DFT results

| compound | space group | functional | result |
|---|---|---|---|
| F4 Hg2 Pu1 | C2/m | r2SCAN+U | energy above the convex hull 144 meV/atom; density of states at the Fermi energy 0.64 per eV per atom; unenhanced Sommerfeld coefficient γ 10.64 mJ/(mol K²); crystal density 7.12 g/cm3; DOS at the Fermi level (SOC included) 0.65 per eV per atom |
| Au1 Ir1 La2 Zn4 | Amm2 | r2SCAN meta-GGA | energy above the convex hull 35 meV/atom; cohesive energy (E_coh) 3.59 eV/atom; density of states at the Fermi energy 0.50 per eV per atom; unenhanced Sommerfeld coefficient γ 9.36 mJ/(mol K²); crystal density 9.59 g/cm3; ΔH_f (incl. SOC) -0.555 eV/atom |
| Hf5VFe4 | P4/mmm | r2SCAN meta-GGA | energy above the convex hull 51 meV/atom; cohesive energy (E_coh) 5.62 eV/atom; density of states at the Fermi energy 0.33 per eV per atom; unenhanced Sommerfeld coefficient γ 7.7 mJ/(mol K²); crystal density 12.05 g/cm3; ΔH_f (incl. SOC) -0.122 eV/atom |
| Y3Zn4Al7 | C2/m | r2SCAN meta-GGA | energy above the convex hull 17 meV/atom; cohesive energy (E_coh) 3.55 eV/atom; density of states at the Fermi energy 0.38 per eV per atom; unenhanced Sommerfeld coefficient γ 12.5 mJ/(mol K²); crystal density 4.63 g/cm3 |
| Ir1 Rh3 Si4 Y2 | P-4m2 | r2SCAN meta-GGA | energy above the convex hull 64 meV/atom; cohesive energy (E_coh) 6.16 eV/atom; density of states at the Fermi energy 0.53 per eV per atom; unenhanced Sommerfeld coefficient γ 12.4 mJ/(mol K²); crystal density 8.00 g/cm3; ΔH_f (incl. SOC) -1.123 eV/atom |
| C2 Ca2 Rh1 | P-3m1 | r2SCAN meta-GGA | energy above the convex hull 0.0 meV/atom; cohesive energy (E_coh) 5.33 eV/atom; density of states at the Fermi energy 0.37 per eV per atom; unenhanced Sommerfeld coefficient γ 4.35 mJ/(mol K²); crystal density 3.77 g/cm3 |
| Ag1 Te6 W6 | C2/m | r2SCAN+rVV10 | energy above the convex hull 43 meV/atom; cohesive energy (E_coh) 5.31 eV/atom; density of states at the Fermi energy 0.24 per eV per atom; unenhanced Sommerfeld coefficient γ 7.5 mJ/(mol K²); crystal density 9.94 g/cm3; ΔH_f (incl. SOC) -0.015 eV/atom |
| Cu1 Ga1 Hg2 Se4 | I-42m | r2SCAN+rVV10 | energy above the convex hull 24 meV/atom; cohesive energy (E_coh) 2.81 eV/atom; density of states at the Fermi energy 0.003 per eV per atom; unenhanced Sommerfeld coefficient γ 0.064 mJ/(mol K²); crystal density 7.05 g/cm3; ΔH_f (incl. SOC) -0.389 eV/atom |
| Ac3Au2 | Pnma | r2SCAN meta-GGA | energy above the convex hull 48 meV/atom; cohesive energy (E_coh) 4.17 eV/atom; density of states at the Fermi energy 0.86 per eV per atom; unenhanced Sommerfeld coefficient γ 10.15 mJ/(mol K²); crystal density 10.35 g/cm3; ΔH_f (incl. SOC) -0.704 eV/atom |
| Au1 Ba2 Ca1 Sr1 | P4/mmm | r2SCAN meta-GGA | energy above the convex hull 70 meV/atom; cohesive energy (E_coh) 2.59 eV/atom; density of states at the Fermi energy 0.76 per eV per atom; unenhanced Sommerfeld coefficient γ 8.90 mJ/(mol K²); crystal density 3.88 g/cm3; ΔH_f (incl. SOC) -0.312 eV/atom |
| Al1 Ba2 Pd2 | R-3m | r2SCAN+rVV10 | energy above the convex hull 11 meV/atom; cohesive energy (E_coh) 4.02 eV/atom; density of states at the Fermi energy 0.53 per eV per atom; unenhanced Sommerfeld coefficient γ 6.20 mJ/(mol K²); crystal density 5.36 g/cm3 |
| As1 Au1 Sn1 | C2 | r2SCAN+rVV10 | energy above the convex hull 24 meV/atom; cohesive energy (E_coh) 3.53 eV/atom; density of states at the Fermi energy 0.014 per eV per atom; unenhanced Sommerfeld coefficient γ 0.09 mJ/(mol K²); crystal density 8.86 g/cm3; ΔH_f (incl. SOC) -0.090 eV/atom |
| In6 Pd5 | Immm | r2SCAN meta-GGA | energy above the convex hull 22 meV/atom; cohesive energy (E_coh) 3.72 eV/atom; density of states at the Fermi energy 0.29 per eV per atom; unenhanced Sommerfeld coefficient γ 7.6 mJ/(mol K²); crystal density 9.93 g/cm3 |
| In1 La2 Sc1 | P2_1/m | r2SCAN meta-GGA | energy above the convex hull 82 meV/atom; cohesive energy (E_coh) 3.88 eV/atom; density of states at the Fermi energy 0.77 per eV per atom; unenhanced Sommerfeld coefficient γ 7.28 mJ/(mol K²); crystal density 5.89 g/cm3 |
| Al3 Fe8 | R-3m | r2SCAN meta-GGA | energy above the convex hull 25 meV/atom; cohesive energy (E_coh) 4.55 eV/atom; density of states at the Fermi energy 0.73 per eV per atom; unenhanced Sommerfeld coefficient γ 18.9 mJ/(mol K²); crystal density 6.55 g/cm3 |
| SrCu12 | I4/mmm | r2SCAN meta-GGA | energy above the convex hull 38 meV/atom; cohesive energy (E_coh) 3.73 eV/atom; density of states at the Fermi energy 0.30 per eV per atom; unenhanced Sommerfeld coefficient γ 9.2 mJ/(mol K²); crystal density 8.09 g/cm3 |
| Mn2VGa | P4/mmm | r2SCAN meta-GGA | energy above the convex hull 21 meV/atom; cohesive energy (E_coh) 3.78 eV/atom; density of states at the Fermi energy 0.30 per eV per atom; unenhanced Sommerfeld coefficient γ 2.84 mJ/(mol K²); crystal density 6.91 g/cm3 |
| MnPdSi | Pnma | r2SCAN meta-GGA | energy above the convex hull 10 meV/atom; cohesive energy (E_coh) 4.52 eV/atom; density of states at the Fermi energy 0.32 per eV per atom; unenhanced Sommerfeld coefficient γ 2.22 mJ/(mol K²); crystal density 7.42 g/cm3 |
| As2 Cu1 Pt1 Sr1 | P4/nmm | r2SCAN meta-GGA | energy above the convex hull 59 meV/atom; cohesive energy (E_coh) 4.18 eV/atom; density of states at the Fermi energy 0.25 per eV per atom; unenhanced Sommerfeld coefficient γ 3.00 mJ/(mol K²); crystal density 8.43 g/cm3; ΔH_f (incl. SOC) -0.751 eV/atom |
| Pt1 Ru1 Sc1 Y1 | P4mm | r2SCAN meta-GGA | energy above the convex hull 43 meV/atom; cohesive energy (E_coh) 5.95 eV/atom; density of states at the Fermi energy 0.25 per eV per atom; unenhanced Sommerfeld coefficient γ 2.36 mJ/(mol K²); crystal density 9.62 g/cm3; ΔH_f (incl. SOC) -0.902 eV/atom |
| Ba8 Sc1 | I4/mmm | r2SCAN meta-GGA | energy above the convex hull 125 meV/atom; cohesive energy (E_coh) 2.13 eV/atom; density of states at the Fermi energy 1.01 per eV per atom; unenhanced Sommerfeld coefficient γ 21.51 mJ/(mol K²); crystal density 3.54 g/cm3 |
| Fe1 P1 Ti1 | P-62m | r2SCAN meta-GGA | energy above the convex hull 0.0 meV/atom; cohesive energy (E_coh) 5.25 eV/atom; density of states at the Fermi energy 0.42 per eV per atom; unenhanced Sommerfeld coefficient γ 3.00 mJ/(mol K²); crystal density 5.97 g/cm3 |
| Nb2 O12 P3 | C2/c | r2SCAN meta-GGA | energy above the convex hull 0.0 meV/atom; cohesive energy (E_coh) 5.95 eV/atom; density of states at the Fermi energy 0.16 per eV per atom; unenhanced Sommerfeld coefficient γ 6.6 mJ/(mol K²); crystal density 3.18 g/cm3 |
| Cr3 Rh7 | C2/m | r2SCAN meta-GGA | energy above the convex hull 11 meV/atom; cohesive energy (E_coh) 5.00 eV/atom; density of states at the Fermi energy 0.90 per eV per atom; unenhanced Sommerfeld coefficient γ 21.1 mJ/(mol K²); crystal density 10.72 g/cm3 |
| RbTi2Br8 | P-1 | r2SCAN+U+rVV10 | energy above the convex hull 112 meV/atom; density of states at the Fermi energy 0.87 per eV per atom; unenhanced Sommerfeld coefficient γ 22.5 mJ/(mol K²); crystal density 3.65 g/cm3 |
| Al1 I6 K2 O18 | R-3 | r2SCAN meta-GGA | energy above the convex hull 18 meV/atom; cohesive energy (E_coh) 3.17 eV/atom; density of states at the Fermi energy 0.28 per eV per atom; unenhanced Sommerfeld coefficient γ 17.8 mJ/(mol K²); crystal density 4.73 g/cm3; ΔH_f (incl. SOC) -0.789 eV/atom |
| Mn1 Nb4 Si1 | P4/mcc | r2SCAN meta-GGA | energy above the convex hull 96 meV/atom; cohesive energy (E_coh) 5.85 eV/atom; density of states at the Fermi energy 0.92 per eV per atom; unenhanced Sommerfeld coefficient γ 12.96 mJ/(mol K²); crystal density 7.65 g/cm3 |
| Ir1 Sr4 Zn1 | C2/c | r2SCAN meta-GGA | energy above the convex hull 86 meV/atom; cohesive energy (E_coh) 2.79 eV/atom; density of states at the Fermi energy 0.61 per eV per atom; unenhanced Sommerfeld coefficient γ 8.58 mJ/(mol K²); crystal density 4.79 g/cm3; ΔH_f (incl. SOC) -0.141 eV/atom |
| YbPd2Sn | Fm-3m | r2SCAN meta-GGA | energy above the convex hull 17 meV/atom; cohesive energy (E_coh) 4.17 eV/atom; density of states at the Fermi energy 1.55 per eV per atom; unenhanced Sommerfeld coefficient γ 14.64 mJ/(mol K²); crystal density 11.07 g/cm3; ΔH_f (incl. SOC) -0.812 eV/atom |
| Al1 Nb5 Ta6 | Immm | r2SCAN meta-GGA | energy above the convex hull 61 meV/atom; cohesive energy (E_coh) 6.99 eV/atom; density of states at the Fermi energy 1.12 per eV per atom; unenhanced Sommerfeld coefficient γ 31.7 mJ/(mol K²); crystal density 12.24 g/cm3; ΔH_f (incl. SOC) -0.036 eV/atom |
| Ni1 Zn11 Zr1 | C2/m | r2SCAN meta-GGA | energy above the convex hull 18 meV/atom; cohesive energy (E_coh) 2.24 eV/atom; density of states at the Fermi energy 0.29 per eV per atom; unenhanced Sommerfeld coefficient γ 8.8 mJ/(mol K²); crystal density 7.83 g/cm3 |
| Cs2 Pa2 Pu1 Te6 | C2/m | r2SCAN+rVV10 | energy above the convex hull 20 meV/atom; cohesive energy (E_coh) 4.34 eV/atom; density of states at the Fermi energy 0.53 per eV per atom; unenhanced Sommerfeld coefficient γ 13.6 mJ/(mol K²); crystal density 6.02 g/cm3; ΔH_f (incl. SOC) -1.231 eV/atom |